{"compound": "ordered Sn0.25Ge0.75Te", "space_group": "R3m", "method": "HSE06 + SOC", "electron effective mass along the lightest direction [m_0]": 0.13, "electron effective mass along the heaviest direction [m_0]": 0.28, "density of states effective mass for electrons [m_0]": 0.19, "Nc at room temperature [per cm³]": 2.1e+18, "effective mass of a hole (m*h) [m_0]": 0.11, "smallest principal hole effective mass [m_0]": 0.087}
{"compound": "CdSiAsP", "space_group": "Cc", "system": "Li incorporated on the Cd sublattice, growth conditions giving the lowest defect formation energy", "method": "r2SCAN with HSE06 band edges", "formation energy for EF in the middle of the band gap [eV]": 0.12}
{"compound": "BiMnVO5", "space_group": "P-1", "system": "O 1s core level", "method": "hybrid DFT (HSE06)", "EB referred to the valence-band maximum (VBM) [eV]": 527.88}
{"compound": "SrHfS4", "space_group": "P2_1", "method": "r2SCAN+rVV10", "calculated band-gap energy [eV]": 1.4}
{"compound": "Rb4LaCe3S8", "space_group": "R-3m", "method": "r2SCAN+rVV10", "mean atomic volume [Å³ per atom]": 30}
{"compound": "Y6WO12", "space_group": "R-3", "method": "mBJ", "calculated minimum direct energy gap [eV]": 4.018}
{"compound": "La2OSeF2", "space_group": "R-3m", "system": "La vacancy, site 6c at 0 0 0.13", "method": "r2SCAN with HSE06 band edges", "photoluminescence linewidth at room temperature for recombination of a conduction-band electron with the defect in charge state +1 [eV]": 0.61}
{"compound": "MgBe2AlN3", "space_group": "R3m", "method": "r2SCAN with the gap of HSE06, with independent particles", "highest principal refractive index n_max (λ → ∞)": 2.12, "single-oscillator energy E0 [eV]": 10.5}
{"compound": "Cs3ErY2S6", "space_group": "C2/m", "method": "r2SCAN+rVV10 shifted to the HSE06 gap", "remark": "4f levels left out", "direct absorption edge (α = 1 μm⁻¹) [eV]": 3.65, "calculated optical absorption onset relative to Eg [eV]": 0.61, "direct absorption edge (α = 10 μm⁻¹) [eV]": 3.81, "direct absorption coefficient at 589 nm [per μm]": 0.00, "ideal PCE at 0.5 μm absorber thickness (direct transitions only) [%]": 0.6}
{"compound": "senarmontite (antimony trioxide)", "method": "r2SCAN+rVV10", "O quadrupolar coupling constant CQ (absolute value) [MHz]": 6.14, "max. NQR freq. (O) [MHz]": 1.70}
{"compound": "Y3Co2Sn4", "space_group": "C2/m", "method": "DFT (r2SCAN)", "bulk modulus B0 [GPa]": 77}
{"compound": "Mo2CoRu", "space_group": "I4/mmm", "method": "DFT (r2SCAN)", "formation enthalpy [eV/atom]": 0.1}